Calculated properties

We ran DFT-HSE06 on K2SrSnS4 (I-42m) and found that its computed band gap is 3.47 eV.